First-principles data

L12 Zn$_{3}$Nb [Pm-3m, cubic]
functional: r2SCAN
temperature coefficient of resistivity at 300 K: 0.37 % per K
77 K resistivity: 1.6 μΩ-cm
lowest 8 nm nanowire resistivity among the three axes at 300 K: 32 μΩ-cm
current-weighted electron mean free path at 300 K: 14 nm
Drude relaxation time at 300 K: 20 fs
carrier thermal conductivity at 300 K according to the Wiedemann–Franz law: 62 W/m-K

NiTa$_{4}$P [P4/mcc, tetragonal]
functional: r2SCAN
temperature coefficient of resistivity at 300 K: 0.37 % per K
77 K resistivity: 9.2 μΩ-cm
lowest 8 nm nanowire resistivity among the three axes at 300 K: 46 μΩ-cm
current-weighted electron mean free path at 300 K: 3.0 nm
Drude relaxation time at 300 K: 8.2 fs
carrier thermal conductivity at 300 K according to the Wiedemann–Franz law: 13 W/m-K

AgMgBaGe$_{2}$ [I-4m2, tetragonal]
functional: r2SCAN
temperature coefficient of resistivity at 300 K: 0.36 % per K
77 K resistivity: 3.2 μΩ-cm
lowest 8 nm nanowire resistivity among the three axes at 300 K: 40 μΩ-cm
current-weighted electron mean free path at 300 K: 13 nm
Drude relaxation time at 300 K: 17 fs
carrier thermal conductivity at 300 K according to the Wiedemann–Franz law: 40 W/m-K

RuMg$_{3}$Er$_{2}$ [P4/mmm, tetragonal]
functional: r2SCAN
temperature coefficient of resistivity at 300 K: 0.36 % per K
77 K resistivity: 1.5 μΩ-cm
lowest 8 nm nanowire resistivity among the three axes at 300 K: 22 μΩ-cm
current-weighted electron mean free path at 300 K: 18 nm
Drude relaxation time at 300 K: 21 fs
carrier thermal conductivity at 300 K according to the Wiedemann–Franz law: 77 W/m-K

MgPd2Sb [Fm-3m]
functional: r2SCAN
temperature coefficient of resistivity at 300 K: 0.34 % per K
77 K resistivity: 6.8 μΩ-cm
lowest 8 nm nanowire resistivity among the three axes at 300 K: 47 μΩ-cm
current-weighted electron mean free path at 300 K: 4.8 nm
Drude relaxation time at 300 K: 4.8 fs
carrier thermal conductivity at 300 K according to the Wiedemann–Franz law: 25 W/m-K

Y$_{4}$AsP$_{2}$S [P2/m, monoclinic]
functional: r2SCAN
temperature coefficient of resistivity at 300 K: 0.38 % per K
77 K resistivity: 1.9 μΩ-cm
lowest 8 nm nanowire resistivity among the three axes at 300 K: 48 μΩ-cm
current-weighted electron mean free path at 300 K: 16 nm
Drude relaxation time at 300 K: 19 fs
carrier thermal conductivity at 300 K according to the Wiedemann–Franz law: 45 W/m-K

SnBa [Cmcm, orthorhombic]
functional: PBEsol with spin–orbit coupling
temperature coefficient of resistivity at 300 K: 0.34 % per K
77 K resistivity: 15 μΩ-cm
lowest 8 nm nanowire resistivity among the three axes at 300 K: 66 μΩ-cm
current-weighted electron mean free path at 300 K: 9.0 nm
Drude relaxation time at 300 K: 21 fs
carrier thermal conductivity at 300 K according to the Wiedemann–Franz law: 11 W/m-K

Rh$_{3}$La [R-3m, rhombohedral]
functional: r2SCAN
temperature coefficient of resistivity at 300 K: 0.34 % per K
77 K resistivity: 20 μΩ-cm
lowest 8 nm nanowire resistivity among the three axes at 300 K: 100 μΩ-cm
current-weighted electron mean free path at 300 K: 1.5 nm
Drude relaxation time at 300 K: 3.8 fs
carrier thermal conductivity at 300 K according to the Wiedemann–Franz law: 8.0 W/m-K

Al$_{4}$Pt$_{3}$IrLa$_{2}$ [P-4m2, tetragonal]
functional: PBEsol with spin–orbit coupling
temperature coefficient of resistivity at 300 K: 0.35 % per K
77 K resistivity: 10 μΩ-cm
lowest 8 nm nanowire resistivity among the three axes at 300 K: 55 μΩ-cm
current-weighted electron mean free path at 300 K: 3.4 nm
Drude relaxation time at 300 K: 7.6 fs
carrier thermal conductivity at 300 K according to the Wiedemann–Franz law: 14 W/m-K

Ru$_{2}$SrP$_{2}$ [I4/mmm, tetragonal]
functional: r2SCAN
temperature coefficient of resistivity at 300 K: 0.38 % per K
77 K resistivity: 3.5 μΩ-cm
lowest 8 nm nanowire resistivity among the three axes at 300 K: 43 μΩ-cm
current-weighted electron mean free path at 300 K: 9.3 nm
Drude relaxation time at 300 K: 15 fs
carrier thermal conductivity at 300 K according to the Wiedemann–Franz law: 32 W/m-K

Al$_{4}$GaAu$_{3}$La$_{2}$ [P-4m2, tetragonal]
functional: PBEsol with spin–orbit coupling
temperature coefficient of resistivity at 300 K: 0.36 % per K
77 K resistivity: 4.4 μΩ-cm
lowest 8 nm nanowire resistivity among the three axes at 300 K: 32 μΩ-cm
current-weighted electron mean free path at 300 K: 7.0 nm
Drude relaxation time at 300 K: 11 fs
carrier thermal conductivity at 300 K according to the Wiedemann–Franz law: 31 W/m-K

DyAuIn [P-62m]
functional: r2SCAN
temperature coefficient of resistivity at 300 K: 0.34 % per K
77 K resistivity: 8.8 μΩ-cm
lowest 8 nm nanowire resistivity among the three axes at 300 K: 22 μΩ-cm
current-weighted electron mean free path at 300 K: 7.2 nm
Drude relaxation time at 300 K: 11 fs
carrier thermal conductivity at 300 K according to the Wiedemann–Franz law: 18 W/m-K

Sr5Zn3 [P4/mmm]
functional: r2SCAN
temperature coefficient of resistivity at 300 K: 0.34 % per K
77 K resistivity: 5.8 μΩ-cm
lowest 8 nm nanowire resistivity among the three axes at 300 K: 38 μΩ-cm
current-weighted electron mean free path at 300 K: 8.1 nm
Drude relaxation time at 300 K: 13 fs
carrier thermal conductivity at 300 K according to the Wiedemann–Franz law: 27 W/m-K

HfZr2N [Cmc21]
functional: PBEsol with spin–orbit coupling
temperature coefficient of resistivity at 300 K: 0.39 % per K
77 K resistivity: 8.3 μΩ-cm
lowest 8 nm nanowire resistivity among the three axes at 300 K: 54 μΩ-cm
current-weighted electron mean free path at 300 K: 3.6 nm
Drude relaxation time at 300 K: 12 fs
carrier thermal conductivity at 300 K according to the Wiedemann–Franz law: 12 W/m-K

SmPd2Ge2 [I4/mmm]
functional: r2SCAN
temperature coefficient of resistivity at 300 K: 0.35 % per K
77 K resistivity: 4.0 μΩ-cm
lowest 8 nm nanowire resistivity among the three axes at 300 K: 19 μΩ-cm
current-weighted electron mean free path at 300 K: 6.5 nm
Drude relaxation time at 300 K: 8.0 fs
carrier thermal conductivity at 300 K according to the Wiedemann–Franz law: 36 W/m-K

Ru$_{3}$Ta [Pm-3m, cubic]
functional: PBEsol with spin–orbit coupling
temperature coefficient of resistivity at 300 K: 0.36 % per K
77 K resistivity: 2.0 μΩ-cm
lowest 8 nm nanowire resistivity among the three axes at 300 K: 19 μΩ-cm
current-weighted electron mean free path at 300 K: 4.9 nm
Drude relaxation time at 300 K: 6.3 fs
carrier thermal conductivity at 300 K according to the Wiedemann–Franz law: 57 W/m-K